## MnPtAl [No. 194]
r²SCAN results
formation energy: -0.8 eV per atom

## PuPtZn [No. 74]
GGA-PBE results
formation energy: -0.6 eV per atom

## TaPO [C2/m]
GGA-PBE results
remark: doubtful: it includes the strain energy of another functional's geometry
formation energy: -1.3 eV per atom

## MgCdSiS4 [No. 82]
r2SCAN+rVV10 results
formation energy: -1.0 eV per atom

## CrFeAs2 [P-3m1]
r²SCAN results
remark: doubtful: it includes the strain energy of another functional's geometry
formation energy: -0.2 eV per atom

## A15 Cr3Pt [Pm-3n], no spin
r²SCAN results
formation energy: 0.2 eV per atom

## BaLa2MgO5 [No. 140]
r²SCAN results
formation energy: -3.3 eV per atom

## wulfenite (PbMoO4) [I41/a]
r2SCAN+U results
formation energy: -1.9 eV per atom
experiment: formation enthalpy = -1052.3 kJ/mol, or -1.8177 eV/atom (wulfenite, 298 K)